DFT results

MgInAlS₄ (I4̄) by r²SCAN → magnesium phonon band centre 253 cm^-1, indium phonon band centre 125 cm^-1, aluminum phonon band centre 336 cm^-1, sulfur phonon band centre 248 cm^-1
FeSeS (Pmn21) by r²SCAN → iron phonon band centre 274 cm^-1, selenium phonon band centre 207 cm^-1, sulfur phonon band centre 323 cm^-1
PdCuAsO (P4/nmm) by r²SCAN → palladium phonon band centre 145 cm^-1, copper phonon band centre 183 cm^-1, arsenic phonon band centre 156 cm^-1, oxygen phonon band centre 342 cm^-1
double perovskite NaPr₂IrO₆ by r²SCAN → sodium phonon band centre 266 cm^-1, praseodymium phonon band centre 129 cm^-1, iridium phonon band centre 194 cm^-1, oxygen phonon band centre 409 cm^-1
Ca₂Rh (Fm3̄m) by r²SCAN → calcium phonon band centre 142 cm^-1, rhodium phonon band centre 89 cm^-1
Mg5CdO6 (C2/m) by r²SCAN → magnesium phonon band centre 325 cm^-1, cadmium phonon band centre 159 cm^-1, oxygen phonon band centre 418 cm^-1
Mg3BiN (Pm-3m) by r²SCAN → magnesium phonon band centre 237 cm^-1, bismuth phonon band centre 88 cm^-1, nitrogen phonon band centre 402 cm^-1
CaMg₄S₅ (C2/m) by r²SCAN → calcium phonon band centre 209 cm^-1, magnesium phonon band centre 214 cm^-1, sulfur phonon band centre 227 cm^-1
EuFe2P2 (I4/mmm) by r²SCAN → europium phonon band centre 86 cm^-1, iron phonon band centre 219 cm^-1, phosphorus phonon band centre 280 cm^-1
Al₃O₃N (R3̄m) by r²SCAN → aluminum phonon band centre 431 cm^-1, oxygen phonon band centre 513 cm^-1, nitrogen phonon band centre 671 cm^-1
Li4FeSbO6 (C2) by r2SCAN+U → lithium phonon band centre 326 cm^-1, iron phonon band centre 257 cm^-1, antimony phonon band centre 240 cm^-1, oxygen phonon band centre 435 cm^-1
Zn₂Mn₃O₈ (C2/m) by r2SCAN+U → zinc phonon band centre 176 cm^-1, manganese phonon band centre 348 cm^-1, oxygen phonon band centre 483 cm^-1
Mg₂VO₃(PO₄) (Cm) by r²SCAN → magnesium phonon band centre 290 cm^-1, vanadium phonon band centre 418 cm^-1, phosphorus phonon band centre 639 cm^-1, oxygen phonon band centre 490 cm^-1
Li₃MnO₄ (Pmn2₁) by r2SCAN+U → lithium phonon band centre 412 cm^-1, manganese phonon band centre 360 cm^-1, oxygen phonon band centre 437 cm^-1
NaTmGeO4 (Pnma) by r²SCAN → sodium phonon band centre 207 cm^-1, thulium phonon band centre 139 cm^-1, germanium phonon band centre 301 cm^-1, oxygen phonon band centre 450 cm^-1
Na3RhH6 (Pnma) by r²SCAN → sodium phonon band centre 158 cm^-1, rhodium phonon band centre 158 cm^-1, hydrogen phonon band centre 1054 cm^-1
Ba₅LaO₆ (C2/m) by r²SCAN → barium phonon band centre 97 cm^-1, lanthanum phonon band centre 126 cm^-1, oxygen phonon band centre 245 cm^-1
AuIn₅Se₈ (F4̄3m) by r2SCAN+rVV10 → gold phonon band centre 49 cm^-1, indium phonon band centre 110 cm^-1, selenium phonon band centre 144 cm^-1
La2O(CN2)2 (C2/c) by r²SCAN → lanthanum phonon band centre 128 cm^-1, carbon phonon band centre 860 cm^-1, oxygen phonon band centre 346 cm^-1, nitrogen phonon band centre 552 cm^-1
double perovskite LiLa₂MoO₆ by r2SCAN+U → lithium phonon band centre 320 cm^-1, lanthanum phonon band centre 124 cm^-1, molybdenum phonon band centre 254 cm^-1, oxygen phonon band centre 384 cm^-1
AgMg3(CO3)4 (C2) by r²SCAN → silver phonon band centre 112 cm^-1, magnesium phonon band centre 311 cm^-1, carbon phonon band centre 1010 cm^-1, oxygen phonon band centre 526 cm^-1
BaCaGe (P4/nmm) by r²SCAN → average phonon frequency 115 cm^-1, T_D derived from the average phonon frequency 221 K, widest gap in the phonon density of states 0 cm^-1, vibrational energy at 0 K 21.4 meV per atom, heat capacity per unit mass at constant volume and 298 K 0.290 kJ/(kg K)
NaSr₂IO₆ (P2₁/c) by r²SCAN → sodium phonon band centre 240 cm^-1, strontium phonon band centre 129 cm^-1, iodine phonon band centre 282 cm^-1, oxygen phonon band centre 429 cm^-1
Be₂(AsO₄)(OH)·2H₂O (P2₁/c) by r2SCAN+rVV10 → beryllium phonon band centre 679 cm^-1, hydrogen phonon band centre 1673 cm^-1, arsenic phonon band centre 336 cm^-1, oxygen phonon band centre 480 cm^-1
LaSnSbO6 (P312) by r²SCAN → lanthanum phonon band centre 119 cm^-1, tin phonon band centre 214 cm^-1, antimony phonon band centre 241 cm^-1, oxygen phonon band centre 442 cm^-1
Dy6FeTe2 (P-62m) by r2SCAN+rVV10 → dysprosium phonon band centre 90 cm^-1, iron phonon band centre 147 cm^-1, tellurium phonon band centre 107 cm^-1
Rh2O3 (Pbcn) by r²SCAN → rhodium phonon band centre 249 cm^-1, oxygen phonon band centre 526 cm^-1
r-TiAl₂ by r²SCAN → titanium phonon band centre 234 cm^-1, aluminum phonon band centre 280 cm^-1
kononovite (NaMg(SO₄)F) by r²SCAN → sodium phonon band centre 168 cm^-1, magnesium phonon band centre 331 cm^-1, sulfur phonon band centre 694 cm^-1, oxygen phonon band centre 517 cm^-1, fluorine phonon band centre 329 cm^-1
CoMnSeO6 (C2/c) by r2SCAN+U → average phonon frequency 439 cm^-1, T_D derived from the average phonon frequency 842 K, vibrational energy at 0 K 81.6 meV per atom, heat capacity per unit mass at constant volume and 298 K 0.534 kJ/(kg K)
CsReF8 (P4/nmm) by r²SCAN → cesium phonon band centre 57 cm^-1, rhenium phonon band centre 212 cm^-1, fluorine phonon band centre 353 cm^-1
Mg2OSe (Pmmn) by r²SCAN → magnesium phonon band centre 272 cm^-1, oxygen phonon band centre 429 cm^-1, selenium phonon band centre 140 cm^-1